When Nb5C4N in P-3m1 is calculated with r²SCAN with the coupling to phonons, the linear specific heat coefficient at the r2SCAN level is 9.38 mJ/(mol K²).

We ran r²SCAN with the coupling to phonons on Ti2NbO in Cmmm and found that its linear specific heat coefficient at the r2SCAN level is 5.11 mJ/(mol K²).